First-principles data

r²SCAN gives Ta2La2BaN6 in I4/mmm, #139 a vibrational free energy at 50 K of 56 meV per atom, a vibrational free energy at 100 K of 53 meV per atom, a vibrational free energy at 200 K of 39 meV per atom, a vibrational free energy at 298 K of 17 meV per atom, a vibrational free energy at 600 K of -89 meV per atom and a vibrational free energy at 1000 K of -286 meV per atom.
r2SCAN+rVV10 gives Mg2CaSb2 in P-3m1, #164 a vibrational free energy at 50 K of 29 meV per atom, a vibrational free energy at 100 K of 25 meV per atom, a vibrational free energy at 200 K of 4 meV per atom, a vibrational free energy at 298 K of -27 meV per atom, a vibrational free energy at 600 K of -166 meV per atom and a vibrational free energy at 1000 K of -410 meV per atom.
r2SCAN+rVV10 gives PdNF in P-1, #2 a vibrational free energy at 50 K of 68 meV per atom, a vibrational free energy at 100 K of 66 meV per atom, a vibrational free energy at 200 K of 52 meV per atom, a vibrational free energy at 298 K of 30 meV per atom, a vibrational free energy at 600 K of -75 meV per atom and a vibrational free energy at 1000 K of -270 meV per atom.
r²SCAN predicts that Ti10Ga6N in P-31m has a vibrational free energy at 50 K of 40 meV per atom, a vibrational free energy at 100 K of 38 meV per atom, a vibrational free energy at 200 K of 24 meV per atom, a vibrational free energy at 298 K of 0.0 meV per atom, a vibrational free energy at 600 K of -114 meV per atom and a vibrational free energy at 1000 K of -325 meV per atom.
r2SCAN+rVV10 predicts that silicon ditelluride in I-42d, #122 has a vibrational free energy at 50 K of 30 meV per atom, a vibrational free energy at 100 K of 23 meV per atom, a vibrational free energy at 200 K of -2 meV per atom, a vibrational free energy at 298 K of -38 meV per atom, a vibrational free energy at 600 K of -190 meV per atom and a vibrational free energy at 1000 K of -450 meV per atom.
r2SCAN+rVV10 predicts that TeSe2 in R-3m, #166 has a vibrational free energy at 50 K of 18 meV per atom, a vibrational free energy at 100 K of 11 meV per atom, a vibrational free energy at 200 K of -18 meV per atom, a vibrational free energy at 298 K of -59 meV per atom, a vibrational free energy at 600 K of -229 meV per atom and a vibrational free energy at 1000 K of -514 meV per atom.
r2SCAN+rVV10 gives ordered Hg0.2Cd0.8Se in R3m, #160 a vibrational free energy at 50 K of 20 meV per atom, a vibrational free energy at 100 K of 11 meV per atom, a vibrational free energy at 200 K of -19 meV per atom, a vibrational free energy at 298 K of -61 meV per atom, a vibrational free energy at 600 K of -232 meV per atom and a vibrational free energy at 1000 K of -520 meV per atom.
r²SCAN predicts that ordered Ba0.5Sr0.5CuSF in P4mm, #99 has a vibrational free energy at 50 K of 31 meV per atom, a vibrational free energy at 100 K of 26 meV per atom, a vibrational free energy at 200 K of 6 meV per atom, a vibrational free energy at 298 K of -25 meV per atom, a vibrational free energy at 600 K of -163 meV per atom and a vibrational free energy at 1000 K of -406 meV per atom.